First-principles data

Task: estimate the PET-OMat-S+D3(BJ) (machine-learned potential) result for the indium gallium aluminum sulfide In2GaAlS6 (R3).
Answer: volume of the unit cell (hexagonal axes) 590.0 Å³ and number of atoms in the cell 30

Task: estimate the r2SCAN+U result for the magnesium nickel rhodium oxide Mg2NiRhO6 (R3).
Answer: unit cell volume (hexagonal axes) 300.9 Å³ and number of formula units Z 3

Q: What does r²SCAN give for the titanium copper carbide Ti3CuC (Pm-3m)?
A: The volume of the conventional unit cell is 70.05 Å³ and the number of atoms in the cell is 5.

Task: estimate the PET-MAD-S 1.6 (machine-learned potential) result for Pb4SSe3 (C2/m).
Answer: unit cell volume 461.5 Å³ and number of formula units Z 2

Q: What does SOGGA give for the rubidium sodium zinc sulfide RbNaZnS2 (C2/c)?
A: The unit cell volume is 495.4 Å³, the number of formula units Z is 4 and the volume per atom is 24.77 Å³.

Task: estimate the rVV10 result for wurtzite CdSe (P63mc).
Answer: unit cell volume (Z = 2) 120.1 Å³

Task: estimate the MS-B86bl result for Sc4Pd2Al intermetallic (R-3m).
Answer: unit cell volume (hexagonal axes, 21 atoms) 428.7 Å³

Q: What does TPSS give for hcp Y (P6_3/mmc)?
A: The unit cell volume (2 atoms) is 64.74 Å³.

Task: estimate the r²SCAN result for SiC (Cm).
Answer: cell volume V (12 atoms) 126.5 Å³ and volume per atom 10.54 Å³

Q: What does r²SCAN give for CuZn2FeO4 (P-3m1)?
A: The unit-cell volume (Z = 1) is 93.28 Å³.

Q: What does GGA-PBEsol give for Mg3La3Cu2AuZn3 (Imm2)?
A: The unit-cell volume is 500.0 Å³ and the number of atoms in the cell is 24.

Q: What does MACE-MPA-0 (machine-learned potential) give for Cd3Al2SnO8 (Cm)?
A: The volume of the unit cell is 356.6 Å³ and the number of formula units Z is 2.

Q: What does r²SCAN give for the thallium indium sulfide TlInS2 (I-4m2)?
A: The unit-cell volume (8 atoms) is 210.8 Å³ and the volume per atom is 26.35 Å³.

Task: estimate the r²SCAN result for BaPb3Br4F4 (P4mm).
Answer: unit cell volume (12 atoms) 277.6 Å³

Q: What does r²SCAN give for TiTa24W7 intermetallic (Fmmm)?
A: The volume of the conventional unit cell is 2237 Å³ and the number of atoms in the cell is 128.

Q: What does r2SCAN+rVV10 give for Ra3(O2)F4 (C2/m)?
A: The unit cell volume is 360.5 Å³ and the number of atoms in the cell is 18.